DFT results

Task: estimate the r2SCAN result for CoCr₂Sc (R-3m) (NSP calculation).
Answer: D_calc 6.36 g/cm^3, cohesive energy 3.64 eV per atom and DOS(E_F) 0.962 per eV per atom

Task: estimate the r2SCAN result for ThCr2Si2-type Co₂SrSi₂ (I4/mmm).
Answer: D_calc 5.26 g/cm^3, energy above the convex hull of competing phases -10 meV atom⁻¹, cohesive energy 4.57 eV per atom and DOS(E_F) 0.32 per eV per atom

Q: What does r2SCAN give for Zr₃AlN₂ (P6₃/mmc)?
A: The D_calc is 6.11 g/cm^3, the energy above the convex hull of competing phases is 47 meV atom⁻¹, the cohesive energy is 6.48 eV per atom and the DOS(E_F) is 0.39 per eV per atom.

Q: What does r²SCAN+rVV10 give for a-Hf-Zr-Ti-O (cation ratio Hf:Zr:Ti = 76:14:10) (remark: a learned potential made the glass)?
A: The material density is 8.345 g/cm^3, the Young's modulus E is 137.659 GPa, the mean number of nearest neighbours around a cation is 6.317, the average bond length d_avg is 2.096 Å and the formation energy is -3.670 eV per atom.

Q: What does r2SCAN give for Al₃SrSi (I4mm)?
A: The D_calc is 3.08 g/cm^3, the energy above the convex hull of competing phases is 51 meV atom⁻¹, the cohesive energy is 3.71 eV per atom and the DOS(E_F) is 0.33 per eV per atom.

Task: estimate the r2SCAN result for CeUSb2 (R-3m).
Answer: D_calc 7.86 g/cm^3, energy above the convex hull of competing phases 10 meV atom⁻¹ and cohesive energy 4.70 eV per atom

Task: estimate the r²SCAN+U+rVV10 result for MnH₂I₄ (P-1).
Answer: D_calc 4.48 g/cm^3 and formation enthalpy with spin-orbit coupling -0.312 eV per atom

Q: What does r2SCAN give for CdPb7 (Fm-3m)?
A: The D_calc is 10.74 g/cm^3, the energy above the convex hull of competing phases is 27 meV atom⁻¹, the cohesive energy is 2.57 eV per atom and the DOS(E_F) is 0.40 per eV per atom.

Q: What does r2SCAN give for GaAlSrB₂O₇ (R3)?
A: The D_calc is 3.081 g/cm^3, the average nearest-neighbour interatomic distance is 1.549 Å, the a is 4.922 Å, the c lattice constant is 24.51 Å, the mean Ga–neighbor distance (4 nearest neighbors) is 1.831 Å and the mean Al–neighbor distance (4 nearest neighbors) is 1.748 Å.

Task: estimate the r2SCAN result for HfZr2O (Pnna).
Answer: D_calc 8.80 g/cm^3, energy above the convex hull of competing phases 18 meV atom⁻¹, cohesive energy 6.64 eV per atom and DOS(E_F) 0.43 per eV per atom

Task: estimate the r²SCAN+rVV10 result for a-Sb–Se (42 at.% Sb and 58 at.% Se) (remark: a learned potential made the glass).
Answer: material density 5.234 g/cm^3, Young's modulus E 19.650 GPa, mean coordination number ⟨r⟩ 2.576, average bond length d_avg 2.655 Å and formation energy -0.179 eV per atom

Q: What does r2SCAN give for TiCuSiAs (P4/nmm)?
A: The D_calc is 6.11 g/cm^3, the energy above the convex hull of competing phases is 47 meV atom⁻¹, the cohesive energy is 4.54 eV per atom and the DOS(E_F) is 0.24 per eV per atom.

Task: estimate the r²SCAN+rVV10 result for Hf2SiPTe2 (P-4m2).
Answer: D_calc 8.363 g/cm^3, average nearest-neighbour interatomic distance 2.742 Å, a 3.646 Å, c lattice constant 10.03 Å and average Hf-site bond length (8 nearest neighbors) 2.824 Å

Task: estimate the r2SCAN result for Sn₂AlMg₃ (Cmmm) (remark: elastically unstable).
Answer: D_calc 4.29 g/cm^3

Measurements on ZnMoO4 (P-1) find a density of 4.34 g/cm³.
Task: estimate the r2SCAN result for ZnMoO4 (I-4).
Answer: D_calc 2.55 g/cm^3 and cohesive energy 5.02 eV per atom

Q: What does r2SCAN give for In₄BP₅ (I-4m2)?
A: The D_calc is 4.604 g/cm^3, the average nearest-neighbour interatomic distance is 2.421 Å, the a is 3.934 Å, the c lattice constant is 29.13 Å and the average In-site bond length (4 nearest neighbors) is 2.516 Å.

Q: What does r2SCAN give for Al₅Fe₂Hf (I4/mmm)?
A: The D_calc is 5.99 g/cm^3.

Task: estimate the r2SCAN result for Pt₇Nb₆ (R-3m).
Answer: D_calc 14.75 g/cm^3, average nearest-neighbour interatomic distance 2.681 Å, a 5.218 Å, c lattice constant 27.55 Å and average Pt-site bond length (first coordination sphere) 2.805 Å

Q: What does r²SCAN+rVV10 give for a randomly substituted solid solution of CdₓMn₁₋ₓSe (x = 0.75) (F-43m)?
A: The D_calc is 5.35 g/cm^3.

Task: estimate the PBEsol result for SnLa₂S₅ (Pbam).
Answer: D_calc 5.30 g/cm^3, energy above the convex hull of competing phases -27 meV atom⁻¹ and DOS(E_F) 0.02 per eV per atom

Q: What does r²SCAN+rVV10 give for InSb₂Se₃ (P-1)?
A: The D_calc is 5.65 g/cm^3, the energy above the convex hull of competing phases is 78 meV atom⁻¹ and the cohesive energy is 3.06 eV per atom.

Q: What does r²SCAN+rVV10 give for a-SiYLaZrOx (Si:Y:La:Zr = 51:25:18:6) (remark: a learned potential made the glass)?
A: The material density is 4.14 g/cm^3.

Task: estimate the r²SCAN+U result for V₄Nb₂O₉ (P-3c1).
Answer: D_calc 5.34 g/cm^3 and energy above the convex hull of competing phases -8 meV atom⁻¹

Q: What does r2SCAN give for ordered Ba₀.₄Ca₀.₆O (P2₁/m)?
A: The D_calc is 4.79 g/cm^3, the energy above the convex hull of competing phases is 39 meV atom⁻¹ and the cohesive energy is 5.45 eV per atom.

Task: estimate the r2SCAN result for Sr3Tm2Si5 (P21/m).
Answer: D_calc 4.97 g/cm^3, energy above the convex hull of competing phases 49 meV atom⁻¹ and DOS(E_F) 0.37 per eV per atom

Task: estimate the r²SCAN+rVV10 result for a-SiTiLaZrOx (Si:Ti:La:Zr = 51:25:18:6) (remark: a learned potential made the glass).
Answer: material density 3.69 g/cm^3

In the lab, BaMgF4 (Cmc21) shows a density of 4.5 g/cm³.
Task: estimate the r2SCAN result for BaMgF4 (Cmc21).
Answer: D_calc 4.54 g/cm^3, energy above the convex hull of competing phases 4 meV atom⁻¹ and cohesive energy 5.23 eV per atom

When ThGe (Fm-3m) is measured, the density is 9.17 g/cm³ (theoretical).
Q: What does r²SCAN+rVV10 give for ThGe (Fm-3m)?
A: The D_calc is 9.04 g/cm^3, the energy above the convex hull of competing phases is -134 meV atom⁻¹, the cohesive energy is 6.11 eV per atom and the DOS(E_F) is 0.24 per eV per atom.

Task: estimate the r²SCAN+rVV10 result for amorphous aluminum silicon oxide (Si/(Al+Si) = 0.16) (remark: a learned potential made the glass).
Answer: material density 3.008 g/cm^3, Young's modulus E 136.140 GPa, mean number of nearest neighbours around a cation 4.482, average bond length d_avg 1.780 Å and formation energy -3.160 eV per atom

Task: estimate the r²SCAN+rVV10 result for PbAg₂TeS₂ (Imm2).
Answer: D_calc 6.17 g/cm^3, energy above the convex hull of competing phases 175 meV atom⁻¹ and cohesive energy 3.12 eV per atom

Q: What does r2SCAN give for amorphous Ti–Co alloy (56 at.% Ti and 44 at.% Co) (remark: a learned potential made the glass)?
A: The material density is 6.367 g/cm^3, the mean coordination number ⟨r⟩ is 12.53, the average bond length d_avg is 2.706 Å and the formation energy is -0.138 eV per atom.

Task: estimate the r²SCAN+rVV10 result for amorphous germanium titanium oxide (Ge₀.₅₉Ti₀.₄₁O₂) (remark: a learned potential made the glass).
Answer: material density 3.846 g/cm^3, Young's modulus E 67.462 GPa, mean number of nearest neighbours around a cation 4.586, average bond length d_avg 1.812 Å and formation energy -2.345 eV per atom